Computed values

We ran r2SCAN on the (101) surface plane of DyCoGa5 (space group P4/mmm) (top layer a half-occupied layer of Dy, then Ga) and found that its tensile surface stress averaged over directions is 2.0 N/m.

When the (110) surface of Zr8C3N2 (space group C2/m) (ending in 2 Zr over CN) is calculated with r2SCAN, the tensile surface stress averaged over directions is 1.7 N/m.

We ran r2SCAN on the (010) surface plane of Fe5Ir (space group Cmmm) (top layer 2 Fe, then FeIr) and found that its tensile surface stress averaged over directions is 1.0 N/m.

When the (0001) surface of Zr5C4O (space group R-3m) (ending in half a plane of O over Zr) is calculated with r2SCAN, the tensile surface stress averaged over directions is 0.0 N/m.

When the (110) surface plane of CrB-type ScGa (top layer Sc, then Ga) is calculated with r2SCAN, the tensile surface stress averaged over directions is -0.5 N/m.

When the (0001) surface plane of CaCuAs (space group P63/mmc) (top layer a half-occupied layer of Ca, then CuAs) is calculated with r2SCAN (remark: The ionisation energy lies outside the usual range, so it may be wrong), the tensile surface stress averaged over directions is 0.0 N/m.

We ran r2SCAN on the (001) surface plane of ScZr2 (space group Cmcm) (top layer ScZr2, then ScZr2) and found that its tensile surface stress averaged over directions is 1.3 N/m.

We ran r2SCAN on the (10-10) surface of RhSn4 (space group P3121) (ending in half a plane of Sn over Sn) and found that its tensile surface stress averaged over directions is 0.6 N/m.

When the (011) surface plane of C3H4KN3OS3 (space group P-1) (top layer H (out of HN), then S (out of HS), H (out of HS), N (out of HN) and C) is calculated with r2SCAN+rVV10, the tensile surface stress averaged over directions is 0.2 N/m.

We ran r2SCAN on the (021) surface plane of Sr3In2Ge (space group Cmcm) (top layer In, then Sr and In) and found that its tensile surface stress averaged over directions is 0.5 N/m.

When the (001) surface plane of C12H10Cl3N2Sb (space group P-1) (top layer Cl, then H2Cl) is calculated with r2SCAN+rVV10, the tensile surface stress averaged over directions is 0.0 N/m.

We ran r2SCAN on the (010) surface plane of CrB-type NiB (top layer Ni, then B) and found that its tensile surface stress averaged over directions is 3.0 N/m.

We ran r2SCAN on the (201) surface plane of ordered Sc2Se0.5S2.5 (space group C2/m) (top layer a half-occupied layer of Se, then S) and found that its tensile surface stress averaged over directions is -0.3 N/m.

When the (001) surface plane of ordered HfCoIrGa0.5Al0.5 (space group P-4m2) (top layer a half-occupied layer of HfGa, then CoIr) is calculated with r2SCAN, the tensile surface stress averaged over directions is 3.2 N/m.

When the (103) surface of EuAu2Si2 (space group I4/mmm) (ending in Au over Si) is calculated with r2SCAN, the tensile surface stress averaged over directions is 0.3 N/m.

When the (100) surface plane of Sc4GeS3 (space group I4/mmm) (top layer Sc4GeS3, then Sc4GeS3) is calculated with r2SCAN, the tensile surface stress averaged over directions is 1.7 N/m.

When the (001) surface plane of NdMn2Si2 (space group I4/mmm) (top layer a half-occupied layer of Nd, then Si) is calculated with r2SCAN, the tensile surface stress averaged over directions is 1.2 N/m.

When the (10-11) surface of LaPt5 (space group P6/mmm) (ending in half a plane of Pt over Pt and LaPt2) is calculated with r2SCAN, the tensile surface stress averaged over directions is 1.8 N/m.

We ran r2SCAN on the (101) surface plane of ScNiRu (space group Imma) (top layer a half-occupied layer of Ni, then Sc) and found that its tensile surface stress averaged over directions is 2.8 N/m.

We ran r2SCAN on the (110) surface plane of stannite Cu2ZnGeS4 (top layer a half-occupied layer of Cu2S2, then ZnGeS2) and found that its tensile surface stress averaged over directions is 0.2 N/m.

When the (110) surface of ZrTi2N (space group Cmmm) (ending in half a plane of Zr over Ti) is calculated with r2SCAN, the tensile surface stress averaged over directions is 1.6 N/m.

We ran r2SCAN+rVV10 on the (10-1) surface of Sr2ZnBiP (space group P21/m) (ending in Bi over Sr) and found that its tensile surface stress averaged over directions is -0.6 N/m.

When the (110) surface plane of YAu2 (space group I4/mmm) (top layer YAu2, then YAu2) is calculated with r2SCAN, the tensile surface stress averaged over directions is 1.7 N/m.

When the (100) surface of Ni2FeGa (space group Fm-3m) (ending in half a plane of FeGa over 2 Ni) is calculated with r2SCAN, the tensile surface stress averaged over directions is 2.2 N/m.